Computed values

| Crystal | Space group | Case | Method | Single-atom chlorine binding energy in the host [eV] | ΔV on adding one Cl atom [Å^3] | Change in the cell's net magnetic moment due to a single chlorine interstitial [μB] |
|---|---|---|---|---|---|---|
| Fe5Ga | Cmmm | interstitial Cl | r2SCAN | -3.87 | 24.2 | 0.48 |